DFT results

tetraarsenic tetrasulfide [C2/c] by r²SCAN+rVV10 -> total magnetic moment 0.00 μB per formula unit
Cu3Li2NaO6 [C2/m] by HSE -> total magnetic moment 0.00 μB per formula unit